Calculated properties

Calculations on orthorhombic GaAlAsSb (space group No. 25) (pressurized to 3 GPa) with DFT (r2SCAN) yield a maximum first-shell As–neighbour separation r_max of 2.471 Å and a (V − V0)/V0 of -4.269 %.